Calculated properties

We ran HSE06 on ThCs2I6 in Fm-3m, no. 225 (remark: doubtful) and found that its reciprocal of the direction-averaged inverse hole effective mass is 1.111 mₑ. When C18H16S2 in P2_1/c, no. 14 is calculated with HSE06+D3(BJ) (remark: doubtful), the reciprocal of the direction-averaged inverse hole effective mass is 2.672 mₑ. We ran r2SCAN on Mg3S2Te in Immm, no. 71 and found that its reciprocal of the direction-averaged inverse hole effective mass is 0.429 mₑ. We ran PBEsol+D3(BJ) on Cd3Mg2S2Se3 in Cm, no. 8 and found that its reciprocal of the direction-averaged inverse hole effective mass is 0.571 mₑ. When Pb2AlNaO6 in R3, no. 146 is calculated with HSE06 (remark: doubtful), the reciprocal of the direction-averaged inverse hole effective mass is 3.007 mₑ. We ran r2SCAN on TlYK2I6 in R3, no. 146 and found that its reciprocal of the direction-averaged inverse hole effective mass is 1.458 mₑ. When FeAlGa in Fdd2 is calculated with HSE06, the reciprocal of the direction-averaged inverse hole effective mass is 0.241 mₑ and the excess enthalpy over a mechanical mixture of Fddd FeAl2 and Fddd FeGa2 is -25.73 meV per atom. We ran GLLB-SC on BiTeF in P6_3mc, no. 186 and found that its reciprocal of the direction-averaged inverse hole effective mass is 0.444 mₑ.